La$_{3}$SnTe$_{2}$ (Immm) by r2SCAN+rVV10 → plasma frequency 3.20 eV, rms Fermi velocity 6.07 ×10⁵ m/s, resistivity times mean free path 29.6 ×10⁻¹⁶ Ω m², lowest plasma frequency 2.98 eV, highest plasma frequency 3.37 eV, resistivity times mean free path along best axis 27.2 ×10⁻¹⁶ Ω m²
MgZnSSe (R3m), +3% biaxial strain in the (10-10) plane, other dimensions held by r²SCAN (remark: without LO-TO splitting) → highest zone-center phonon 358 cm⁻¹
Mn$_{3}$AlTe$_{6}$ (Pm) by r2SCAN+rVV10 → volume 28 Å³ per atom
HfTi$_{3}$C$_{2}$N$_{2}$ (I4/mmm) by mBEEF → theoretical band gap 0.0 eV
InAlSb2 (P-4m2), at 300 K by r2SCAN+rVV10 → frequency below which heat is carried (50%) 35 cm-1, frequency below which heat is carried (90%) 77 cm-1
C8H16N6S2 (C2/c) by HSE06 → theoretical band gap 2.7 eV
Ni$_{2}$MnGa (I4/mmm) by PBEsol+DMFT at 600 K with a fixed double counting, paramagnetic → paramagnet's gap by DMFT 0.0 eV, largest instantaneous local moment along one axis by DMFT 3.63 μB, paramagnet's largest lasting local moment along one axis by DMFT 3.46 μB; vs observed: Ni2MnGa (phase not stated): band gap 0 eV (metallic, no gap)
Ir$_{3}$Pt$_{2}$Al$_{5}$ (P4/mmm), +2% biaxial strain in the (001) plane by SCAN → density of states within about 0.2 eV of the Fermi level 0.251 states/eV per atom
ordered HgTe$_{0.2}$S$_{0.8}$ (P3m1) by r2SCAN+rVV10 → electrons per atom (filled shells, S 3p) 5.0, band centre from the Fermi level (filled shells, S 3p) -3.55 eV
La$_{6}$Sb$_{2}$Se$_{3}$S (C2/m) by r2SCAN+rVV10 → width of hyperbolic range 0.00 eV, mean interband ε2 from 800 to 2500 nm 7.2
cubic CoSi(111)/cubic Cu$_{2}$O(111) interface by r2SCAN+rVV10 with HSE06 band edges (remark: this method failed a lab check: a barrier's change between two metals on one substrate) → electron barrier 0.87 eV, hole barrier 1.09 eV
LiC$_{2}$O$_{2}$ (C2/m), chlorine at the oxygen position (Cl$_{\mathrm{O}}$), site 4h at 0 0.26 0.5 by r2SCAN with HSE06 band edges (remark: further charges may be stable) → zero phonon line (hole capture at charge 0) 1.06 eV, relaxation energy (hole capture at charge 0) 0.78 eV, mean phonon energy (hole capture at charge 0) 123 meV, lower bound on the Huang Rhys factor (hole capture at charge 0) 6.4, classical barrier to nonradiative capture (hole capture at charge 0) 0.03 eV